Simulation summary

At the r2SCAN meta-GGA level, Mn6Co4Al5 [I4/mmm] (substrate: MgO(001)) shows a lattice mismatch strain with the MgO(001) substrate at the best simple match of 5.8 %, an epitaxial strain on MgO(001) at the optimal symmetry-conserving lattice match of 5.8 %, an in-plane strain for the best simple symmetry-conserving match to (001)-oriented MgO of 5.8 % and a smallest commensurate supercell area on MgO(001) with strain ≤ 2% of 71 Å².